At the r2SCAN meta-GGA level, rhombohedral RhPd [R3̄m] shows a hyperbolic bandwidth of 0.00 eV and a mean imaginary dielectric constant ε₂ due to interband transitions at wavelengths of 800 to 2500 nm of 86.
At the r2SCAN meta-GGA level, Sr2Ni4GeSb3 [P-4m2] shows a hyperbolic bandwidth of 0.00 eV and a mean imaginary dielectric constant ε₂ due to interband transitions at wavelengths of 800 to 2500 nm of 26.
According to r2SCAN meta-GGA, hexagonal La₂Pt₃Zn₆ [P6̄2m] has a hyperbolic bandwidth of 0.00 eV and a mean imaginary dielectric constant ε₂ due to interband transitions at wavelengths of 800 to 2500 nm of 51.
At the r2SCAN+rVV10 level, rhombohedral Pd₃AuTe₆ [R3] shows a hyperbolic bandwidth of 0.00 eV and a mean imaginary dielectric constant ε₂ due to interband transitions at wavelengths of 800 to 2500 nm of 46.